DFT results

DFT-r2SCAN run on tetragonal NaAlH₄ finished: unit-cell volume (Z = 4) = 271.4 Å³
r²SCAN+rVV10 run on Mn3RuGaSb5 (space group P3m1) finished: unit-cell volume = 1737 Å³, number of formula units Z = 8
DFT-r2SCAN run on tetragonal VSiAs (space group I4/mmm) finished: unit-cell volume = 174.1 Å³, number of atoms in the cell = 12
PBE0 run on tetragonal EuWO₄ (space group I4₁/a) finished: unit-cell volume = 354.7 Å³, number of formula units Z = 4
DFT-PBEsol run on tetragonal Nb₃Ru₄Ir (space group I4/mmm) finished: unit-cell volume = 239.2 Å³, number of atoms in the cell = 16
DFT-r2SCAN run on monoclinic Fe₄AlGe (space group C2/m) finished: unit-cell volume = 148.9 Å³, number of formula units Z = 2
r²SCAN+U run on CaFeV(P2O7)2 (space group P1) finished: unit-cell volume = 275.1 Å³, number of formula units Z = 1
DFT-r2SCAN run on RuP (space group Pnma) finished: unit-cell volume = 107.6 Å³, number of atoms in the cell = 8, volume per atom = 13.45 Å³
PBE+U run on monoclinic RbGdW₂O₈ (space group C2/c) finished: unit-cell volume = 688.8 Å³, number of atoms in the cell = 48
DFT-r2SCAN run on CrB-type TaB finished: unit-cell volume = 89.82 Å³, number of atoms in the cell = 8, volume per atom = 11.23 Å³
DFT-PBEsol run on tetragonal GeSb₂S₄ (space group I4̄m2) finished: unit-cell volume (14 atoms) = 313.8 Å³
rev-vdW-DF2 run on hexagonal Sn₃C₂Ge (space group P6₃mc) finished: unit-cell volume (12 atoms) = 241.3 Å³
N12 run on GaAl2N2As (space group P21) finished: unit-cell volume = 160.4 Å³, number of atoms in the cell = 12
MACE-MPA-0 (machine-learned potential) run on tetragonal CaCu₂GeSi (space group I4mm) finished: unit-cell volume = 171.9 Å³, number of formula units Z = 2
SOGGA11 run on ilmenite CdSnO3 (space group R-3) finished: unit-cell volume (hexagonal axes, 30 atoms) = 409.8 Å³
DFT-r2SCAN run on orthorhombic CePtGe₂ (space group Immm) finished: unit-cell volume = 650.2 Å³, number of formula units Z = 8, volume per atom = 20.32 Å³
DFT-PBEsol run on trigonal Fe₇Co₂ (space group P3̄m1) finished: unit-cell volume (9 atoms) = 99.11 Å³, volume per atom = 11.01 Å³
DFT-r2SCAN run on orthorhombic Cd₂ZnSe₂S (space group Cmc2₁) finished: unit-cell volume = 608.9 Å³, number of formula units Z = 4
SevenNet-0+D3(BJ) (machine-learned potential) run on monoclinic CsC₂N₅ (space group C2/c) finished: unit-cell volume = 569.2 Å³, number of atoms in the cell = 32
r²SCAN+rVV10 run on Ca2SnI3 (space group R-3m) finished: unit-cell volume (hexagonal axes, 36 atoms) = 1368 Å³, volume per atom = 38.01 Å³
r²SCANh run on ZnAsP (space group I212121) finished: unit-cell volume (12 atoms) = 239.2 Å³
r²SCAN+D3(BJ) run on monoclinic Ti₂AsPSe₈ (space group C2/m) finished: unit-cell volume = 535.9 Å³, number of formula units Z = 2
DFT-r2SCAN run on Mo2BC (space group Cmcm) finished: unit-cell volume = 165.3 Å³, number of formula units Z = 4, volume per atom = 10.33 Å³
DFT-r2SCAN run on orthorhombic HfMnZn (space group Ama2) (remark: doubtful) finished: unit-cell volume (Z = 8) = 395.1 Å³, volume per atom = 16.46 Å³